Simulation summary

r2SCAN, Reuss's bound at 300 K gives monoclinic NbYO4 a Reuss bulk modulus at 300 K by r2SCAN of 138.5 GPa.

r2SCAN+rVV10, Reuss's bound at 300 K predicts that Hf2BeGeTe in P-6m2 has a Reuss bulk modulus at 300 K by r2SCAN of 120.8 GPa.